Formula & Space group & System & Method & Remark & Result \\
\hline
USi3 & Pm-3m & - & rVV10 & - & C44 106.0 GPa; isotropic Poisson ratio (VRH) 0.198; aggregate compressional wave velocity V$_{P}$ 5.536 km s⁻¹; transverse acoustic velocity v$_{T}$ in polycrystalline form 3.399 km s⁻¹; Debye temperature (elastic) 437.4 K \\
Mo2SSe3 & P3m1 & +1.5% biaxial strain in the (0001) plane & r2SCAN+D3(BJ) & - & ε$_{zz}$ (z normal to the (0001) plane) -0.609 % \\
C$_{16}$H$_{16}$N$_{2}$Te$_{4}$ & P$\bar{1}$ & - & r2SCAN+D3(BJ) & - & volume 12.3 Å^3/atom \\
Ga$_{2}$GeN$_{4}$Zn & Pmn2$_{1}$ & - & DFT-r2SCAN & - & frequency of the most intense Raman mode above 50 cm⁻¹ 561 cm^-1; absolute Raman efficiency of the dominant line at wavenumbers greater than 50 cm⁻¹ 79.7 10⁻⁹ per cm and steradian; total Raman scattering efficiency above 50 cm⁻¹ (excluding LO modes) 268.4 10⁻⁹ per cm and steradian; area fraction of the strongest peak in the Raman spectrum 30 %; maximum phonon frequency ω$_{max}$ at the Gamma point (no NAC) 753 cm^-1 \\
Ce$_{2}$Se$_{5}$U & Pnma & - & r2SCAN+rVV10 & - & hull distance 0.0 meV per atom; cohesive energy E$_{c}$ 5.53 eV/atom; density 7.33 g/cm3 \\
Pd$_{2}$PtSe & Cmcm & - & DFT-r2SCAN & - & density 11.83 g/cm3; decomposition energy (negative if stable) 76 meV per atom; cohesive energy E$_{c}$ 4.25 eV/atom; DOS at E$_{F}$ 0.33 per eV per atom \\
tetragonal CaHCl(001)/cubic Si(100) junction & - & - & r2SCAN+rVV10 & - & W$_{sep}$ 0.374 J/m^2; shortest distance across the interface 3.52 Å; dipole potential step across the interface 0.214 eV \\
F$_{5}$K$_{2}$Mn & C2/c & - & r2SCAN+U & - & magnetic moment per atom 0.00 μ_B/atom \\
HgV4O10 & C2/m & - & r2SCAN+U & - & magnetic polarization J 0.060 T; Fermi-level spin polarization 100 % \\
LiBaBO3 & P21/c & at 300 K & DFT-r2SCAN & - & cubic-to-harmonic force ratio in percent at classical thermal displacements 16 \\
BaI$_{4}$ & P$\bar{1}$ & - & r2SCAN+rVV10 & - & d$_{NN}$(I–I) 2.84 Å; Ba–I nearest-neighbor distance 3.48 Å \\
amorphous Si46B30P24 oxide & - & - & r2SCAN+rVV10 & a learned potential made the glass & Born effective charge averaged over B atoms 2.36 e; Born effective charge averaged over O atoms -1.55 e; Born effective charge averaged over P atoms 3.42 e; Born effective charge averaged over Si atoms 3.29 e \\
γ-MoC & P-6m2 & Lu substituting for Mo, 1 in 18 & DFT-r2SCAN & - & electronic density of states near the Fermi level (within about 0.4 eV) 0.327 states/eV per atom \\
Au$_{6}$SrZn & P4/mmm & - & DFT-r2SCAN & - & average imaginary part of the interband relative permittivity (800–2500 nm) 41 \\
ordered Mg$_{0.2}$Zn$_{0.8}$Zr(101) surface & P4/mmm & 9.7 Å thick film & DFT-r2SCAN & - & surface energy per unit area 1.80 J/m^2 \\
1T-Te$_{2}$Zr & - & uniaxial [11$\bar{2}$0] strain of -1% & rev-vdW-DF2 & - & volume 29.7 Å^3/atom \\